Computed values

r²SCAN+rVV10 with HSE06 band edges gives a S-on-As antisite (S_As) in As₂Se₂S in #12 (Wyckoff position 4i (0.11, 0, 0.42)) (remark: further charges may be stable) a zero-phonon energy for electron capture at a centre of charge -2 of 0.67 eV, a reorganization energy for electron capture by the q = -2 defect of 0.35 eV, an average phonon energy for electron capture in charge state -2 of 20 meV, a lower limit of the Huang-Rhys parameter for electron capture at q = -2 of 17.3 and a classical energy barrier to non-radiative electron capture by the defect in charge state -2 of 0.07 eV.

r²SCAN+rVV10 with HSE06 band edges gives interstitial H in PdSeO3 in P21/m a zero-phonon energy for electron capture at a centre of charge +1 of 1.69 eV, a reorganization energy for electron capture by the q = +1 defect of 0.67 eV, an average phonon energy for electron capture in charge state +1 of 42 meV, a lower limit of the Huang-Rhys parameter for electron capture at q = +1 of 16.0, a classical energy barrier to non-radiative electron capture by the defect in charge state +1 of 0.39 eV and a PL peak position for radiative electron capture by the +1 charge state of 1.02 eV.

r²SCAN with HSE06 band edges gives a F substitutional on O (F_O) in IrV₃O₉ in #15 (at (0.1, 0.39, 0.91), Wyckoff 8f) (remark: further charges may be stable) a zero-phonon energy for electron capture at a centre of charge +1 of 0.92 eV, a reorganization energy for electron capture by the q = +1 defect of 0.21 eV, an average phonon energy for electron capture in charge state +1 of 59 meV, a lower limit of the Huang-Rhys parameter for electron capture at q = +1 of 3.5, a classical energy barrier to non-radiative electron capture by the defect in charge state +1 of 0.62 eV and a PL peak position for radiative electron capture by the +1 charge state of 0.72 eV.

r²SCAN+rVV10 with HSE06 band edges gives B vacancy in C2H9BKN in P21/c a ZPL for capture of a valence-band hole (initial charge state 0) of 2.87 eV, a Franck-Condon shift dFC for capture of a hole by a center of charge 0 of 0.64 eV, a mean energy of the phonons coupled to hole capture by a centre of charge 0 of 141 meV, a classical nonradiative hole-trapping barrier (defect charge 0 before capture) of 1.92 eV and a PL peak position for radiative hole capture by the 0 charge state of 2.22 eV.

r²SCAN+rVV10 with HSE06 band edges gives Sb on Sn's site in Mg2SnSiAs4 in I-4 a ZPL for capture of a valence-band hole (initial charge state 0) of 1.30 eV, a Franck-Condon shift dFC for capture of a hole by a center of charge 0 of 0.20 eV, a mean energy of the phonons coupled to hole capture by a centre of charge 0 of 28 meV, a lower limit of the Huang-Rhys parameter for hole capture at q = 0 of 7.0, a classical nonradiative hole-trapping barrier (defect charge 0 before capture) of 1.53 eV and a PL peak position for radiative hole capture by the 0 charge state of 1.10 eV.

r²SCAN with HSE06 band edges gives a Co substitutional on Be (Co_Be) in ordered BeTe₀.₆Se₀.₄ in #119 (on the 4e position, fractional coordinates 0, 0, 0.2) (remark: further charges may be stable) a ZPL for capture of a valence-band hole (initial charge state -1) of 1.77 eV, a Franck-Condon shift dFC for capture of a hole by a center of charge -1 of 0.19 eV, a mean energy of the phonons coupled to hole capture by a centre of charge -1 of 44 meV, a lower limit of the Huang-Rhys parameter for hole capture at q = -1 of 4.2, a classical nonradiative hole-trapping barrier (defect charge -1 before capture) of 3.36 eV and a PL peak position for radiative hole capture by the -1 charge state of 1.58 eV.

DD-RSH-CAM predicts that a Zr substitutional on Mg (Zr_Mg) in ordered Mg₀.₁₂₅Zn₀.₈₇₅Se in #216 (remark: further charges may be stable) has a ZPL for capture of a valence-band hole (initial charge state +1) of 1.62 eV, a Franck-Condon shift dFC for capture of a hole by a center of charge +1 of 0.28 eV, a mean energy of the phonons coupled to hole capture by a centre of charge +1 of 29 meV, a lower limit of the Huang-Rhys parameter for hole capture at q = +1 of 9.8, a classical nonradiative hole-trapping barrier (defect charge +1 before capture) of 1.58 eV and a PL peak position for radiative hole capture by the +1 charge state of 1.34 eV.

r²SCAN with HSE06 band edges gives Fe on Ga's site in GaAlN2 in Pmc21 a ZPL for capture of a valence-band hole (initial charge state -1) of 3.48 eV, a Franck-Condon shift dFC for capture of a hole by a center of charge -1 of 0.52 eV, a mean energy of the phonons coupled to hole capture by a centre of charge -1 of 81 meV, a lower limit of the Huang-Rhys parameter for hole capture at q = -1 of 6.4, a classical nonradiative hole-trapping barrier (defect charge -1 before capture) of 4.22 eV and a PL peak position for radiative hole capture by the -1 charge state of 2.96 eV.

r²SCAN with HSE06 band edges predicts that F vacancy in CaInF5 in C2/c (site 8f at 0.24 0.03 0.63) (remark: further charges may be stable) has a ZPL for capture of a valence-band hole (initial charge state 0) of 5.53 eV, a Franck-Condon shift dFC for capture of a hole by a center of charge 0 of 2.41 eV, a mean energy of the phonons coupled to hole capture by a centre of charge 0 of 39 meV, a lower limit of the Huang-Rhys parameter for hole capture at q = 0 of 61.7, a classical nonradiative hole-trapping barrier (defect charge 0 before capture) of 1.01 eV and a PL peak position for radiative hole capture by the 0 charge state of 3.12 eV.

HSE06 gives an Er substitutional on Ta (Er_Ta) in B-tantalum pentoxide (remark: further charges may be stable) a zero-phonon energy for electron capture at a centre of charge -1 of 3.57 eV, a reorganization energy for electron capture by the q = -1 defect of 1.64 eV, an average phonon energy for electron capture in charge state -1 of 51 meV, a lower limit of the Huang-Rhys parameter for electron capture at q = -1 of 32.3, a classical energy barrier to non-radiative electron capture by the defect in charge state -1 of 0.57 eV and a PL peak position for radiative electron capture by the -1 charge state of 1.93 eV.

r²SCAN with HSE06 band edges predicts that a missing Pt atom (v_Pt) in PtSi₃P₂ in #1 (Wyckoff site 1a, x = 0, y = 0, z = 0) has a ZPL for capture of a valence-band hole (initial charge state -1) of 0.57 eV, a Franck-Condon shift dFC for capture of a hole by a center of charge -1 of 0.22 eV, a mean energy of the phonons coupled to hole capture by a centre of charge -1 of 27 meV, a lower limit of the Huang-Rhys parameter for hole capture at q = -1 of 8.4, a classical nonradiative hole-trapping barrier (defect charge -1 before capture) of 0.13 eV and a PL peak position for radiative hole capture by the -1 charge state of 0.35 eV.

r²SCAN with HSE06 band edges gives a substitutional In dopant (In_C) in carbon in #227 a zero-phonon energy for electron capture at a centre of charge 0 of 3.46 eV and an average phonon energy for electron capture in charge state 0 of 137 meV.

r²SCAN with HSE06 band edges gives a missing O atom (v_O) in CsY(SeO₄)₂ in #164 (Wyckoff position 2d (1/3, 2/3, 0.09)) (remark: further charges may be stable; The perfect crystal gains by a distortion that a defect or a carrier set off in another calculation, so it is probably unstable at 0 K, and these numbers are for the undistorted form) a zero-phonon energy for electron capture at a centre of charge +1 of 5.11 eV, a reorganization energy for electron capture by the q = +1 defect of 1.34 eV, an average phonon energy for electron capture in charge state +1 of 68 meV, a classical energy barrier to non-radiative electron capture by the defect in charge state +1 of 2.64 eV, a PL peak position for radiative electron capture by the +1 charge state of 3.77 eV and a photoluminescence linewidth at 300 K for recombination of a conduction-band electron with the defect in charge state +1 of 0.76 eV.

r²SCAN with HSE06 band edges gives a Ge self-interstitial (Geᵢ) in chalcopyrite BeGeP₂ (remark: further charges may be stable) a zero-phonon energy for electron capture at a centre of charge +1 of 0.96 eV, a reorganization energy for electron capture by the q = +1 defect of 0.43 eV, a PL peak position for radiative electron capture by the +1 charge state of 0.54 eV and a photoluminescence linewidth at 300 K for recombination of a conduction-band electron with the defect in charge state +1 of 0.35 eV.

r²SCAN with HSE06 band edges predicts that an O substitutional on S (O_S) in Bi₄Cu₄S₉ in #62 (4c (0.03, 0.25, 0.88)) has a ZPL for capture of a valence-band hole (initial charge state -2) of 1.23 eV, a Franck-Condon shift dFC for capture of a hole by a center of charge -2 of 0.64 eV, a PL peak position for radiative hole capture by the -2 charge state of 0.59 eV and a full width at half maximum of the emission band at 300 K for hole capture at charge -2 of 0.43 eV.

r²SCAN+rVV10 with HSE06 band edges gives a Te-on-W antisite (Te_W) in 2H-tungsten ditelluride a ZPL for capture of a valence-band hole (initial charge state -1) of 0.75 eV, a Franck-Condon shift dFC for capture of a hole by a center of charge -1 of 0.25 eV, a mean energy of the phonons coupled to hole capture by a centre of charge -1 of 6 meV, a lower limit of the Huang-Rhys parameter for hole capture at q = -1 of 41.7, a classical nonradiative hole-trapping barrier (defect charge -1 before capture) of 0.24 eV and a PL peak position for radiative hole capture by the -1 charge state of 0.49 eV.

r²SCAN with HSE06 band edges gives P vacancy in Ga5P3Se3 in Pmm2 (site 1c at 0.5 0 0.75) (remark: further charges may be stable) a zero-phonon energy for electron capture at a centre of charge 0 of 1.23 eV, a reorganization energy for electron capture by the q = 0 defect of 0.35 eV, an average phonon energy for electron capture in charge state 0 of 21 meV, a lower limit of the Huang-Rhys parameter for electron capture at q = 0 of 16.9, a classical energy barrier to non-radiative electron capture by the defect in charge state 0 of 0.54 eV and a PL peak position for radiative electron capture by the 0 charge state of 0.88 eV.

r²SCAN+rVV10 with HSE06 band edges gives S on P's site in AgP15 in P-1 (site 2i at 0.37 0.55 0.63) (remark: further charges may be stable) a ZPL for capture of a valence-band hole (initial charge state -1) of 1.18 eV, a Franck-Condon shift dFC for capture of a hole by a center of charge -1 of 0.24 eV, a mean energy of the phonons coupled to hole capture by a centre of charge -1 of 21 meV, a lower limit of the Huang-Rhys parameter for hole capture at q = -1 of 11.2, a classical nonradiative hole-trapping barrier (defect charge -1 before capture) of 0.95 eV and a PL peak position for radiative hole capture by the -1 charge state of 0.95 eV.